First-principles data

Zr₆FeAl₂ (P6̄2m, hexagonal)
functional: DFT-PBEsol
cell volume V: 175.5 Å³
number of atoms in the cell: 9

MgCd₃SnSiO₈ (R3m, rhombohedral)
functional: SevenNet-0 (machine-learned potential)
cell volume (hexagonal axes): 534.8 Å³
number of formula units Z: 3

PdPt₂Te₃ (P6₃/mmc, hexagonal)
functional: r2SCAN+rVV10
volume of the unit cell (12 atoms): 259.4 Å³

La₂PtO₂ (I4/mmm, tetragonal)
functional: hybrid DFT (HSE06)
unit-cell volume: 202.0 Å³
number of formula units Z: 2
volume per atom: 20.20 Å³

Cs₂TlScF₆ (Fm3̄m, cubic)
functional: r2SCAN+rVV10
cell volume: 803.2 Å³
number of formula units Z: 4

ZnGaPS (R3m, rhombohedral)
functional: DFT (r2SCAN)
volume of the unit cell (hexagonal axes): 239.7 Å³
number of atoms in the cell: 12
volume per atom: 19.97 Å³

Ni₄AlSi₃ (R3, rhombohedral)
functional: DFT (r2SCAN)
conventional cell volume (hexagonal axes, Z = 3): 269.3 Å³

TaSbF (P3m1, trigonal)
functional: PBE+D3(BJ)
volume of the conventional unit cell (Z = 1): 54.64 Å³
volume per atom: 18.21 Å³

PuZn₂ (Fd3̄m, cubic)
functional: DFT (r2SCAN)
volume of the conventional unit cell: 448.9 Å³
number of atoms in the cell: 24
volume per atom: 18.70 Å³

Pt₂RhAuZn₂ (I4/mmm, tetragonal)
functional: SOGGA
conventional cell volume (Z = 4): 341.4 Å³
volume per atom: 14.23 Å³

VPO₅ (oxovanadium(V) phosphate) (P4/nmm, tetragonal)
functional: optB88-vdW
volume of the unit cell: 159.2 Å³
number of formula units Z: 2

hydrophilite (calcium dichloride)
functional: DFT (r2SCAN)
unit-cell volume (6 atoms): 168.6 Å³

ScIn₂AlO₆ (Cm, monoclinic)
functional: r2SCAN+D3(BJ)-ATM
unit-cell volume: 234.2 Å³
number of atoms in the cell: 20

NaCl-type magnesium selenide
functional: r2SCAN+D3(BJ)
cell volume V: 160.8 Å³
number of atoms in the cell: 8

ThZr2Ir3Sb3 (Imm2)
functional: r2SCAN+D4
cell volume: 403.7 Å³
number of atoms in the cell: 18

LaTi₂PdIr (I4mm, tetragonal)
functional: DFT (LDA)
cell volume V (Z = 2): 193.7 Å³
volume per atom: 19.37 Å³

half-Heusler MgPtSb (F-43m)
functional: DFT (r2SCAN)
unit-cell volume (Z = 4): 248.7 Å³

Th₂AmO₆ (P3̄m1, trigonal)
functional: DFT (r2SCAN)
unit cell volume (9 atoms): 127.2 Å³
volume per atom: 14.13 Å³

Ni2In-type calcium difluoride
functional: r2SCAN+D4
volume of the conventional unit cell (6 atoms): 71.47 Å³
volume per atom: 11.91 Å³

CaSr5As4 (P-3m1)
functional: DFT (r2SCAN)
cell volume: 322.0 Å³
number of atoms in the cell: 10

Au₄Ga₃P₃ (P3m1, trigonal)
functional: DFT-PBEsol
volume of the unit cell (Z = 1): 184.1 Å³

ZrW₂SeS₅ (Cm, monoclinic)
functional: rev-vdW-DF2
unit cell volume (Z = 2): 351.5 Å³
volume per atom: 19.53 Å³

CO2 (P42/mnm)
functional: rVV10
remark: doubtful: two programs disagree under rVV10
conventional cell volume (6 atoms): 83.75 Å³

SrPd3O6 (Cmmm)
functional: DFT (r2SCAN)
unit cell volume: 242.4 Å³
number of formula units Z: 2